First-principles data

amorphous Sb36Te38Se26 | r2SCAN+rVV10 (remark: a learned potential made the glass; its conductivities tend to be high) | Cahill-Watson-Pohl minimum thermal conductivity at T = 300 K 0.25 W/mK | Cahill-Pohl minimum thermal conductivity at high temperature 0.25 W/mK | longitudinal sound velocity 2.25 km/s | transverse sound velocity v_t 1.21 km/s
15R-ZnS in R3m, holes | r2SCAN + spin-orbit coupling | peak thermoelectric power factor per relaxation time at 600 K 26 ×10¹⁰ W/(m K² s) | peak thermoelectric power factor per relaxation time at 900 K 47 ×10¹⁰ W/(m K² s)